Co2MnSi(110) [Fm-3m] on top of Co2MnGe(110) [Fm-3m]
functional: r²SCAN+rVV10
work of separation: 5.10 J/m²
shortest distance across: 2.40 Å
contact potential: 0.0636 eV

Mn3ZnO7 (space group No. 148), (10-14) face, terminated by O over O and Mn, from the bulk band edges
functional: HSE06 hybrid DFT
surface electron affinity: 5.5 eV

Ta2AsP (space group Pmm2), 4 + 4 superlattice
functional: DFT (PBEsol)
formation energy: -0.8 eV per atom

gamma-tantalum oxynitride, Nd on the Ta site, 4i site at (0.1, 0, 0.21), under the growth conditions most favorable for the defect
functional: r²SCAN with HSE06 band edges
formation energy with Fermi level in mid gap: 5.30 eV